Simulation summary

| Crystal | Space group | System | Theory | Remark | Result |
|---|---|---|---|---|---|
| a-HfO2/crystalline NiOs interface, interfacial oxygen 2 nm⁻² | - | - | r2SCAN | a learned potential made the glass; this method failed its lab check | effective work function 4.889 eV |
| Ba2Zn4In3Sn | P-4m2 | Au substituting for Zn (site 2 of 3), 1 in 16 | r²SCAN+SOC | - | substitution energy -0.58 eV |
| SrO2 (001) on hexagonal MoTe2 (0001) | - | - | r²SCAN+rVV10 with HSE06 band edges | - | valence offset (film less substrate) -1.11 eV; conduction offset (film less substrate) 2.38 eV |
| double perovskite Sr2AlTaO6 | Fm-3m | - | G0W0+BSE | - | binding energy of the lowest direct exciton 0.954 eV; refractive index at 589 nm with excitons 2.027 |
| wolframite-type ScTaO4 | - | Va_O, 4g site at (0.28, 0.39, 0.06) | DD-RSH-CAM | further charges may be stable | transition level above valence band (+2/+1) 4.53 eV; transition level below conduction band (+2/+1) 2.54 eV; transition level above valence band (+1/0) 4.82 eV; transition level below conduction band (+1/0) 2.26 eV; transition level above valence band (0/-1) 5.97 eV; transition level below conduction band (0/-1) 1.11 eV |
| HfSiTe | P4/nmm, No. 129 | p-type carriers | r²SCAN+SOC | The undoped crystal's own electrons and holes change the coefficient by 10 μV/K or more up to 10²¹ per cm³ at 300 K, up to 10²¹ at 600 K and up to 10²¹ at 900 K, and the second set's often at heavier doping and lower temperature too. Those values, of which some even have their sign reversed, hang on the overlap, and on giving electrons and holes the same relaxation time. r2SCAN can close a real gap. HSE06 gives these bands no gap | Seebeck coefficient at 600 K (doping 1e+20 per cm³) -5 μV/K |
| FeN | F-43m, No. 216 | - | hybrid HSE06, quasi-harmonic to first order | - | mean linear thermal expansion at 300 K by HSE06 2.7 10⁻⁶/K; mean linear thermal expansion from 300 to 1000 K by HSE06 4.1 10⁻⁶/K; mean Grüneisen parameter at 300 K by HSE06 0.54; thermal pressure coefficient at 300 K by HSE06 1.45 MPa/K |
| ZnAu2O4 | I4_1/amd, No. 141 | - | r2SCAN | - | shear modulus 28.7 GPa; Young's modulus 77.6 GPa; Poisson ratio 0.35; density 8.76 g/cm³; hydrostatic bulk modulus 59.2 GPa; universal anisotropy index 3.4 |
| CaNpTcO6 | P-31c | - | r2SCAN | - | effective density of valence states at 300 K 9.2e+19 per cm³; distance to the next valence band of its spin 0.00 eV; distance to the valence top of the other spin 1.63 eV |
| C2H6Ag2N12 | C2/c, No. 15 | - | r²SCAN+SOC | The undoped crystal's own electrons and holes change the coefficient by 10 μV/K or more up to 10¹⁸ per cm³ at 600 K and up to 10¹⁹ at 900 K, and the second set's often at heavier doping and lower temperature too. Those values hang on the gap, and on giving electrons and holes the same relaxation time. r2SCAN usually makes a gap too narrow. HSE06 gives these bands a gap of 1.70 eV | undoped Seebeck coefficient (second, 600 K) 388 μV/K; undoped Seebeck coefficient (second, 900 K) 320 μV/K; undoped Seebeck coefficient (third, 600 K) 713 μV/K; undoped Seebeck coefficient (third, 900 K) 496 μV/K |
| orthorhombic-I ZrO2 | - | - | r2SCAN | - | rms displacement at 298 K (Zr, a) 0.053 Å; rms displacement at 298 K (Zr, b) 0.055 Å; rms displacement at 298 K (Zr, c) 0.055 Å; rms displacement at 298 K (O, a) 0.075 Å; rms displacement at 298 K (O, b) 0.074 Å; rms displacement at 298 K (O, c) 0.069 Å |
| AgAlSeS | Cc, No. 9 | N_S, growth conditions giving the lowest defect formation energy | r²SCAN with HSE06 band edges | further charges may be stable | formation energy with Fermi level in mid gap 1.98 eV |
| Y3Co2Ag | P4/mmm | - | r2SCAN | - | shear modulus 40.8 GPa; Young's modulus 103 GPa; Poisson ratio 0.27; density 6.50 g/cm³; hydrostatic bulk modulus 73.2 GPa; universal anisotropy index 0.06 |
| a-HfO2/largely disordered Al3Zr interface, interfacial oxygen 7 nm⁻² | - | - | r²SCAN with HSE06 band edges | a learned potential made the glass; doubtful | hole barrier 4.572 eV |
| Ca3Mg7Cu2 | R-3m | - | r2SCAN | - | mean Bader charge (Ca) 1.28 e; mean Bader charge (Mg) 0.40 e; mean Bader charge (Cu) -3.33 e |
| LaRhN | P42/mmc | - | r2SCAN | - | states at the Fermi level per eV per atom of its element (La 5d) 0.19; states at the Fermi level per eV per atom of its element (La 4f) 0.047; states at the Fermi level per eV per atom of its element (Rh 4d) 0.45; states at the Fermi level per eV per atom of its element (N 2p) 0.20 |
| Ag7Zr6F31 | R-3, No. 148 | - | r2SCAN | - | formation energy -3.16 eV/atom |
| magnesite (MgCO3) | - | - | r2SCAN | - | rms displacement at 298 K (Mg, c) 0.077 Å; rms displacement at 298 K (Mg, perpendicular to c) 0.072 Å; rms displacement at 298 K (C, c) 0.072 Å; rms displacement at 298 K (C, perpendicular to c) 0.065 Å; rms displacement at 298 K (O, c) 0.090 Å; rms displacement at 298 K (O, perpendicular to c) 0.072 Å |
| BaAuF6 | P-1, No. 2 | - | r2SCAN | - | energy above hull 22 meV/atom; cohesive energy 3.66 eV/atom; density 6.34 g/cm³; formation energy with spin-orbit coupling -2.338 eV/atom |
| C13H10Ag3As2NO5 | P-1, No. 2 | - | r²SCAN+SOC | - | valence spin splitting 0.00 meV; valence spin splitting coefficient α 0.00 eV Å; conduction spin splitting 0.00 meV; conduction spin splitting coefficient α 0.00 eV Å |
| Pt2Ge3 | P6_3/mmc, No. 194 | - | PBEsol | - | density of states within about 0.2 eV of the Fermi level 0.365 states/eV per atom |
| BaCaMo4O8 | Amm2, No. 38 | [001] axis strained uniaxially by +1.2% | PET-OMat-S (machine-learned potential) | doubtful: it relaxed to a cell whose proportions differ from the given one's by over 8% | volume 13.6 Å³/atom |
| D03 Fe3Ga | Fm-3m, No. 225 | Zn_Ga, sublattice concentration 1/8 | PET-OMat-S (machine-learned potential) | - | substitution energy 0.60 eV |
| PmZn3P3 | P6_3/mmc, No. 194 | - | r2SCAN | 4f levels left out | energy above hull 0.0 meV/atom; density 5.18 g/cm³ |